{"compound": "hexagonal SnMn3", "space_group": "P6_3/mmc", "method": "r2SCAN", "net spin moment [μ_B/atom]": 2.80}
{"compound": "FeAlO3", "space_group": "R-3", "experiment": "FeAlO3 (orthorhombic, Pna21): saturation moment per atom 0.08 μB (powder, approximate, spontaneous magnetization per Fe)", "method": "r²SCAN+U", "net spin moment [μ_B/atom]": 0.00}
{"compound": "Hf7CaC4N4", "space_group": "R3m", "method": "LDA", "net spin moment [μ_B/atom]": 0.00}
{"compound": "PuBa4S6", "space_group": "R-3c", "method": "r²SCAN+rVV10", "net spin moment [μ_B/atom]": 0.00}
{"compound": "Pd12Mn3As", "space_group": "P4/mmm", "method": "r2SCAN", "net spin moment [μ_B/atom]": 0.93}
{"compound": "MoO3 (molybdenum(VI) oxide)", "space_group": "Pbcn", "method": "HSE06", "net spin moment [μ_B/atom]": 0.00}
{"compound": "EuY4S5", "space_group": "R-3m", "method": "r2SCAN", "net spin moment [μ_B/atom]": 0.00}
{"compound": "HfRhSr2O6", "space_group": "Fm-3m", "method": "r2SCAN", "net spin moment [μ_B/atom]": 0.10}